SnO2 (Pnma) / r2SCAN+D3(BJ) / conventional cell volume: 324.4 Å³ / number of formula units Z: 8 / volume per atom: 13.52 Å³
CdTiTeO6 (P312, #149) / PBEsol / unit-cell volume (Z = 1): 110.5 Å³
NaSnP (P63mc, #186) / r2SCAN+D3(BJ) / unit-cell volume: 148.9 Å³ / number of formula units Z: 2
rock-salt BaSe / r2SCAN+D3 / cell volume (8 atoms): 288.9 Å³
Mg2PdGa (F-43m) / r2SCAN / unit cell volume (16 atoms): 261.8 Å³
delafossite CuGaO2 (R-3m) / SOGGA11 / volume of the unit cell (hexagonal axes, 12 atoms): 133.8 Å³
ZrTiAg2Cu2In2 (P-4m2, #115) / r2SCAN / unit cell volume: 137.6 Å³ / number of formula units Z: 1 / volume per atom: 17.20 Å³
Hg3P2 (Ia-3) / MACE-MPA-0 (machine-learned potential) / unit-cell volume (80 atoms): 2034 Å³ / volume per atom: 25.43 Å³
ZrCoZn5 (P4/mmm, #123) / r2SCAN / cell volume (Z = 1): 109.1 Å³ / volume per atom: 15.59 Å³
ScTaNi4Ga2 (P-6m2, #187) / HISS / unit cell volume: 109.1 Å³ / number of atoms in the cell: 8
NiRhPdGa (F-43m, #216) / PET-OMat-S (machine-learned potential) / conventional cell volume: 217.0 Å³ / number of atoms in the cell: 16
Cs2LiSb (F-43m, #216) / r2SCAN / conventional cell volume: 626.8 Å³ / number of atoms in the cell: 16 / volume per atom: 39.18 Å³